## Sb₃SiSe₆ (R3, no. 146), wavelength: 1400, thickness: 10
r²SCAN results
b*: -3
CIE 1976 a,b chroma: 3
integrated solar absorptance A_sol of an optically flat surface: 58 %
T_vis (daylight, 10 nm thick film): 27 %
spectral bandwidth of optical hyperbolicity: 0.00 eV
absolute reflectance anisotropy between polarizations at 1400 nm: 11 points

## Ca₈Pd (Fm3̄m, no. 225), wavelength: 633, thickness: 10
PBEsol results
b*: 11
CIE 1976 a,b chroma: 11
integrated solar absorptance A_sol of an optically flat surface: 30 %
T_vis (daylight, 10 nm thick film): 61 %
spectral bandwidth of optical hyperbolicity: 0.00 eV
absolute reflectance anisotropy between polarizations at 633 nm: 0 points